DFT results

Q: What does r2SCAN give for SiP2 (P-3m1)?
A: The magnetic moment is 0.00 μB/formula unit.

Q: What does r2SCAN give for SrPdSi3 (I4mm)?
A: The magnetic moment is 0.00 μB/formula unit.

Q: What does r2SCAN+SOC give for MnS (I-4m2)?
A: The magnetic moment is 0.00 μB/formula unit.

Q: What does r2SCAN+rVV10 give for BaSn3S4 (Cm)?
A: The magnetic moment is 0.00 μB/formula unit.

Task: estimate the SCAN result for VWS4 (P-6m2) (remark: another spin order may be lower).
Answer: magnetic moment 0.92 μB/formula unit

Task: estimate the rev-vdW-DF2 result for demicheleite-(Cl) (BiSCl) (Pnma).
Answer: magnetic moment 0.00 μB/formula unit

Task: estimate the r2SCAN result for ScTiGa (P4/nmm).
Answer: magnetic moment 0.84 μB/formula unit

Task: estimate the r2SCAN+rVV10 result for LiAt (Fm-3m).
Answer: magnetic moment 0.00 μB/formula unit

Task: estimate the r2SCAN+D3(BJ) result for V2W2S7Te (P3m1) (remark: another spin order may be lower).
Answer: magnetic moment 1.86 μB/formula unit

Q: What does r2SCAN give for BeCl2 (I213)?
A: The magnetic moment is 0.00 μB/formula unit.

Q: What does r2SCAN give for MnRuAs4 (P2/m) (remark: other calculations of this phase find no net moment)?
A: The magnetic moment is 2.21 μB/formula unit.

Q: What does r2SCAN+rVV10 give for Ti3Zn3N (Fd-3m) (remark: the magnetic order is undecided)?
A: The magnetic moment is 0.00 μB/formula unit.